MgCdS2 (space group P3m1) | r²SCAN | electron Frohlich coupling: 0.754 | electron polaron binding: 32 meV | electron polaron mass: 0.26 m_e | hole Frohlich coupling: 1.67 | hole polaron binding: 73 meV | hole polaron mass: 1.8 m_e
Fm-3m Li3Sb(110) on Pmn2_1 AgCd2GaS4(100) | r2SCAN+rVV10 | work of separation: 0.922 J/m² | shortest distance across: 2.35 Å | interface dipole: -0.437 eV
monoclinic Ba3Ta2Se9 (space group P2_1/c) | r2SCAN+rVV10 | electron mass (along b): 0.86 m_e | electron mass (at 22° from a): 1.3 m_e | electron mass (at 6° from [101]): 2.1 m_e
monoclinic Na2CaZn2Se4 (space group C2/m) | r2SCAN+rVV10 | nearest neighbours (Zn–Se): 2.38 Å | nearest neighbours (Ca–Se): 2.89 Å | nearest neighbours (Na–Se): 2.98 Å